Simulation summary

r2SCAN gives Rh2AgIn [P4/mmm] (on the lattice of Rh2ZnIn) a frequency of the lowest Γ-point optical mode (negative values denote imaginary frequencies) of 162.1 cm-1. MACE-MPA-0 (machine-learned potential) gives tetragonal TaNi₂Si₂ [I4/mmm, #139] a frequency of the lowest Γ-point optical mode (negative values denote imaginary frequencies) of 72.48 cm-1. PBEsol predicts that Hf4NbVC6 [C2/m] has a frequency of the lowest Γ-point optical mode (negative values denote imaginary frequencies) of 122.1 cm-1. SevenNet-l3i5+D3(BJ) (machine-learned potential) gives rhombohedral ZnHgSi₂O₆ [R3, #146] a frequency of the lowest Γ-point optical mode (negative values denote imaginary frequencies) of 93.00 cm-1. HSE06+D3 predicts that In2TeS4 [C2/m] (-1.5% biaxial strain in the (001) plane) has a frequency of the lowest Γ-point optical mode (negative values denote imaginary frequencies) of -94.51 cm-1. HSE06 gives LiIrSi2O6 [R3] a frequency of the lowest Γ-point optical mode (negative values denote imaginary frequencies) of 260.7 cm-1. PET-OMat-S (machine-learned potential) predicts that tetragonal Ba₄MnZn₃Ge₄ [I4̄2m, #121] has a frequency of the lowest Γ-point optical mode (negative values denote imaginary frequencies) of 60.54 cm-1. PBEsol gives trigonal ordered AlAs₀.₂₅Sb₀.₇₅ [P3m1, #156] a frequency of the lowest Γ-point optical mode (negative values denote imaginary frequencies) of 39.57 cm-1, a lattice thermal conductivity (κxx + κyy + κzz)/3 at room temperature of 21.94 W/(m K), a phonon thermal conductivity perpendicular to the c-axis at room temperature of 24.59 W/(m K), a lattice thermal conductivity κL along c at room temperature of 16.64 W/(m K) and an orientation-averaged phonon thermal conductivity at room temperature for isotopically pure material of 22.25 W/(m K).